Calculated properties

## SrPt2Ga4 (Pnma)
r2SCAN results
states at Fermi level with spin-orbit coupling: 0.37 per eV per atom

## SnSiSe3 (P2_1/c)
r2SCAN+rVV10 shifted to the HSE06 gap results
refractive index at 589 nm (at 36° from a): 2.97
refractive index at 589 nm (at 20° from c): 3.20
refractive index at 589 nm (along b): 3.42

## non-crystalline Al0.48Si0.4Sc0.06Ti0.06O1.05N0.45
r2SCAN results
remark: a learned potential made the glass
formation energy: -2.464 eV/atom

## AuSn (P2_1/m)
r2SCAN results
phonon-limited resistivity at 300 K: 13.2 μΩ cm
experiment: AuSn (P63/mmc): resistivity = 8 μΩ cm (298 K)

## Y3Mg3CuSn2 (P-62m), Sn-119 Mossbauer data
r2SCAN results
isomer shift against CaSnO3 or SnO2 (Sn): 1.76 mm/s
quadrupole splitting (Sn): 0.73 mm/s
field gradient Vzz (Sn): -8.81 ×10²¹ V/m²
field gradient's asymmetry (Sn): 0.00

## P-3m1 Ni2In3(0001) on Fd-3m YIr2(100)
r2SCAN+rVV10 results
work of separation: 3.13 J/m²
shortest distance across: 2.47 Å
contact potential: 0.552 eV

## Mg2LaAg (F-43m)
HSE06 results
lowest optical phonon at the zone centre (negative if imaginary): 88.59 cm⁻¹

## TiTaGe4 (F222)
r2SCAN results
density: 8.96 g/cm³
energy above competing phases: 61 meV/atom
states at Fermi level: 0.33 per eV per atom

## CuMg2AlSe4 (I-42m)
r2SCAN results
hole mass (in the ab plane): 3.5 m_e
hole mass (along c): 3.0 m_e

## LaMg4Zn2 (P4_2/mnm)
r2SCAN results
permittivity at 633 nm (ε1): -20
permittivity at 633 nm (ε2): 20

## Ac2O2Te (I4/mmm)
r2SCAN results
energy of formation: -3.28 eV/atom

## C7H7NO4Se (P2_12_12_1)
r2SCAN+rVV10 results
electrons per atom (filled shells, C 2p): 2.6
band centre from the valence band top (filled shells, C 2p): -4.93 eV
electrons per atom (filled shells, H 1s): 0.5
band centre from the valence band top (filled shells, H 1s): -6.65 eV
electrons per atom (filled shells, O 2p): 4.7
band centre from the valence band top (filled shells, O 2p): -3.54 eV

## Na2TlNiO4 (P2/m)
HSE06 results
sizes of the largest moments within atomic spheres (Ni): 0.97 μB

## scandium monoselenide (P6_3/mmc)
r2SCAN results
bulk modulus: 83 GPa

## Na2C2O4N8·3H2O (C2)
r2SCAN results
distance to the next valence band: 0.14 eV

## defect chalcopyrite CdAl2Te4 (I-4), magnesium-on-aluminum substitution (Mg_Al), 2c site at fractional coordinates (0, 0.5, 0.25), growth optimized for forming this defect
r2SCAN+rVV10 with HSE06 band edges results
remark: further charges may be stable
formation energy with Fermi level at valence band top (charge 0): 1.00 eV
formation energy with Fermi level at valence band top (charge -1): 1.43 eV